GFN1-xTB (tight binding) gives NbSi7C8 (space group P3m1) a conventional cell volume of 185.6 Å³ and a number of formula units Z of 1. DFT (r2SCAN) gives CrCo<sub>2</sub> (space group P6<sub>3</sub>/mmc) a unit-cell volume (6 atoms) of 64.92 Å³. DFT (r2SCAN) predicts that HfSn<sub>2</sub> (space group Cmcm) has a conventional cell volume (Z = 4) of 272.6 Å³. DFT-PBEsol gives Ga2O3 (space group R3m) a cell volume (hexagonal axes) of 154.2 Å³ and a number of atoms in the cell of 15. MS-B86bl predicts that Cu6SiO8 (space group F-43m) has a cell volume (Z = 4) of 906.7 Å³ and a volume per atom of 15.11 Å³. DFT (r2SCAN) predicts that Y<sub>5</sub>Co<sub>2</sub>Zn<sub>4</sub> (space group P2/m) has a volume of the conventional unit cell of 232.1 Å³ and a number of formula units Z of 1. DFT (r2SCAN) gives NaPd3O4 (space group Pm-3n) a unit cell volume (16 atoms) of 181.9 Å³. PET-MAD-S 1.6+D3(BJ) (machine-learned potential) predicts that Ba<sub>2</sub>SrV<sub>2</sub>O<sub>8</sub> (space group R-3m) has a unit-cell volume (hexagonal axes, Z = 3) of 591.6 Å³ and a volume per atom of 15.17 Å³. DFT-PBEsol gives Al<sub>2</sub>GeO<sub>2</sub> (space group I4/mmm) a unit cell volume (10 atoms) of 133.8 Å³ and a volume per atom of 13.38 Å³. rMS-RPBEl predicts that SrPbO<sub>3</sub> (space group Pm-3m) has a unit-cell volume (5 atoms) of 79.48 Å³. B3LYP gives CdBeHg2Te4 (space group I-42m) a unit-cell volume (Z = 2) of 533.8 Å³. DFT (r2SCAN) predicts that Ba7Sr5W4N16 (space group P21) has a unit-cell volume of 1286 Å³ and a number of formula units Z of 2.